| formula | space group | system | functional | remark | result |
|---|---|---|---|---|---|
| Sc2ZrNi3Al3 | Amm2 | - | DFT (r2SCAN) | - | real part of the dielectric function at 633 nm 4.4; imaginary part of the dielectric function at 633 nm 27 |
| Cs6BaBr8 | R-3 | - | r2SCAN + spin-orbit coupling | - | spin splitting ΔEVB 0.00 meV; valence-band spin-splitting constant 0.00 eV Å; spin-splitting energy ΔE (CB) 0.00 meV; spin-splitting coefficient α for conduction electrons 0.00 eV Å |
| CsGeSbI6 | P312 | - | PET-OMAD-S (machine-learned potential) | - | lowest q = 0 optical phonon frequency ν_opt (minus sign if imaginary) 19.49 1/cm |
| Zn2In2Sn | P4/mbm | - | DFT (r2SCAN) | - | Zn 3d electron count per atom (filled states) 10; EF-referenced center of mass of the occupied Zn 3d partial DOS -7.73 eV; In 5s electron count per atom (filled states) 1.6; EF-referenced center of mass of the occupied In 5s partial DOS -4.65 eV; In 5p electron count per atom (filled states) 2.1; EF-referenced center of mass of the occupied In 5p partial DOS -3.74 eV |
| Lu(SeO3)Cl | Pnma | - | DFT (r2SCAN) | - | u_rms(Cl) along a at 298 K 0.123 Å; b-axis RMS displacement of Cl at 298 K 0.171 Å; square root of the c-axis mean-square displacement (MSD) of Cl at 298 K 0.114 Å; u_rms(O) along a at 298 K 0.131 Å; b-axis RMS displacement of O at 298 K 0.107 Å; square root of the c-axis mean-square displacement (MSD) of O at 298 K 0.120 Å |
| C4H6B12Cs2I12N2 | C2/m | - | hybrid DFT (HSE06) | - | calculated Eg (direct) 2.98 eV; calculated energy gap including spin-orbit interaction 2.67 eV; calculated direct gap Eg,dir with spin-orbit coupling included 2.89 eV |
| InGa2AlO6 | C2/c | - | DFT (r2SCAN) | - | relative change in cell parameter a (%) for a relative volume change of 1% 0.43; percent change in lattice parameter b per 1% change in volume 0.38; linear strain along c (%) per 1% increase in volume 0.21 |
| Cu2Ag3Au3 | Immm | - | DFT (r2SCAN) | - | unscreened free-electron (Drude) plasma energy 8.02 eV; lowest unscreened intraband plasma energy over electric-field directions 7.73 eV; Q_LSP (−ε′/ε″) at 633 nm 3.4; solar absorptance of an opaque sample 18 %; visible light transmittance of a 10 nm film 51 %; width of the hyperbolic region 0.00 eV |
| ZnInGaTe2S2 | C2 | - | r2SCAN + spin-orbit coupling | - | spin splitting ΔEVB 15 meV; valence-band spin-splitting constant 0.26 eV Å; spin-splitting energy ΔE (CB) 0.00 meV; spin-splitting coefficient α for conduction electrons 0.18 eV Å |
| HgIn2S4 (mercury indium sulfide) | Fd-3m | - | DFT (r2SCAN) | - | mean LO phonon frequency ωLO 28 meV |
| Mn4Pt2CuAg | C222 | - | SevenNet-l3i5 (machine-learned potential) | - | formation enthalpy -0.05 eV per atom |
| In3AlSb3As | Pm | - | DFT (r2SCAN) | - | density 5.265 g/cm3; average nearest-neighbour interatomic distance 2.675 Å; cell length a 7.739 Å; unit-cell parameter b 4.506 Å; lattice parameter c 7.781 Å; β (conventional cell) 109.4 ° |
| BaFeCoO6 | P312 | at 1.5 GPa | CHGNet 0.3.0 (machine-learned potential) | - | mean atomic volume 13.6 A^3/atom |
| CaMn3O(PO4)3 | P2_1/m | - | r2SCAN+U | - | formation enthalpy -2.51 eV per atom |
| Ca4Al6WO16 | I-43m | - | DFT (r2SCAN) | - | average Bader volume of Ca 13.9 Å3; average Bader volume of Al 3.5 Å3; average Bader volume of W 12.5 Å3; average Bader volume of O 20.0 Å3 |
| Fe2PdF6 | P42/mnm | - | r2SCAN+U | - | magnetic moment 0.00 Bohr magnetons per atom |
| WMo2O6 | P321 | - | r2SCAN+U | - | mean atomic volume 11.8 A^3/atom |
| PbNpO2(TeO3)2 | C2/m | - | r2SCAN+rVV10 | - | magnitude of the Np spin magnetic moment with spin-orbit coupling 0.77 μB |
| Mg4VO5 | I4/m | temperature: 300 | Boltzmann equation in r2SCAN+U | without scattering by spins | average lattice thermal conductivity at 300 K (r2SCAN+U) 33.3 W m⁻¹ K⁻¹; lowest directional κL at 300 K (r2SCAN+U, phonon BTE) 32.97 W m⁻¹ K⁻¹; κL,max/κL,min at 300 K from the r²SCAN+U phonon BTE 1.03 |
| perovskite potassium nickel trifluoride | Pm-3m | - | r2SCAN+U | - | EFG Vzz (K) 0.00 ×10²¹ V/m²; EFG Vzz (Ni) 0.00 ×10²¹ V/m²; EFG Vzz (F) 10.8 ×10²¹ V/m²; EFG asymmetry parameter η at the F site 0.00 |
| Hf2Pd4Au3 | C2/m | - | DFT (r2SCAN) | - | formation enthalpy -0.67 eV per atom |
| Sr7O(BO3)4 | C2/c | - | DFT (r2SCAN) | - | hole effective mass at 19° from the normal to the bc plane 20 m_e; effective hole mass along a direction tilted 19° from the c axis 41 m_e |
| Ba2La4As3O2 | I4/mmm | - | r2SCAN+rVV10 | - | CIE 1976 lightness 57; colour parameter a* 0.00; b* value -13; C* value in CIELAB color space 13 |
| Y2WO6 | P212121 | C on O's site, site 4a at 0.18 0.64 0.82, in the growth that favours it most | r2SCAN with HSE06 band edges | further charges may be stable | ΔEf(q = +4) with the Fermi energy at the VBM -7.19 eV; ΔEf(q = +3) with the Fermi energy at the VBM -4.41 eV; ΔEf(q = +2) with the Fermi energy at the VBM -1.51 eV; ΔEf(q = +1) with the Fermi energy at the VBM 1.54 eV; ΔEf(q = 0) with the Fermi energy at the VBM 4.31 eV; ΔEf(q = -1) with the Fermi energy at the VBM 7.84 eV |
| Ru2Al4Si | Pnma | - | DFT (r2SCAN) | - | shear modulus of elasticity 89 GPa; Young's modulus 222 GPa |
| MgZrZn | P4/nmm | - | DFT-PBEsol | - | mean atomic volume 19.1 A^3/atom |
| Hf3OsCu2(10-12) surface | P-3m1 | - | DFT-PBEsol | - | γ_surf 2.04 J/m2 |
| SrOs2Be2 | I4/mmm | - | SCAN | - | formation enthalpy 0.14 eV per atom |
| LaZrSbO6 | P-31c | - | DFT (r2SCAN) | - | static k value 18.1 |
| Ba2LaReO6 | Fm-3m | - | DFT (r2SCAN) | - | La magnetic moment 0.03 μB; Re magnetic moment 0.90 μB |
| Rb5NaF6 | C2/m | - | DFT (r2SCAN) | - | effective hole mass mh parallel to [10−1] 3.0 m_e; effective hole mass mh parallel to [101] 15 m_e; b-axis hole mass mh,b 18 m_e |
| defect chalcopyrite CdGa2Te4 | I-4 | at 300 K | r2SCAN+rVV10 | - | median free path of the heat carriers 78 nm; thermal-conductivity-weighted median phonon group velocity 1.6 km/s; median τ of heat-carrying phonons 47 ps |